When Rb2NaRhH6 (space group P-3m1) is calculated with MACE-MPA-0 (machine-learned potential), the unit cell volume (10 atoms) is 173.8 Å³.
When triclinic CdCu2GeSSe3 (space group P1, triclinic) is calculated with PET-OMat-S (machine-learned potential), the unit cell volume (8 atoms) is 184.0 Å³.
When rhombohedral Al4As7NSb4 (space group R3m, rhombohedral) is calculated with DFT-PBEsol, the unit cell volume (hexagonal axes) is 1199 Å³, the number of formula units Z is 3 and the volume per atom is 24.99 Å³.
We ran r2SCAN+U on orthorhombic lithium cobalt oxide (Li3CoO4) (space group Cmmm, orthorhombic) and found that its unit cell volume (Z = 2) is 127.7 Å³ and its volume per atom is 7.980 Å³.
When AlOF (space group Pnma) is calculated with DFT (r2SCAN), the unit cell volume is 370.4 Å³ and the number of atoms in the cell is 36.
We ran DFT (r2SCAN) on ZrTiV2N4 (space group P2/m) (remark: doubtful) and found that its unit cell volume is 77.97 Å³ and its number of formula units Z is 1.
We ran r2SCAN+rVV10 on hexagonal cesium cadmium bromide and found that its unit cell volume is 336.2 Å³ and its number of formula units Z is 2.
We ran DFT (r2SCAN) on tetragonal Sc-Zr-Ru-Ag compound ScZrRuAg (space group P4mm, tetragonal) and found that its unit cell volume is 74.16 Å³, its number of atoms in the cell is 4 and its volume per atom is 18.54 Å³.
When monoclinic AlAs2BGaP (space group C2, monoclinic) is calculated with DFT-PBEsol (remark: doubtful: it relaxed to a cell whose proportions differ from the given one's by over 8%), the unit cell volume is 447.4 Å³, the number of atoms in the cell is 24 and the volume per atom is 18.64 Å³.
We ran r2SCAN+D3(BJ) on trigonal ReSe3TeW (space group P3m1, trigonal) and found that its unit cell volume is 127.9 Å³ and its number of formula units Z is 1.
When orthorhombic titanium tantalum vanadium nitride (TiTaVN3) (space group Imm2, orthorhombic) is calculated with DFT (r2SCAN), the unit cell volume is 116.6 Å³, the number of atoms in the cell is 12 and the volume per atom is 9.713 Å³.
We ran r2SCAN+rVV10 on orthorhombic La-Fe-Bi compound La7Fe2Bi3 (space group Cmmm, orthorhombic) and found that its unit cell volume (Z = 2) is 703.4 Å³.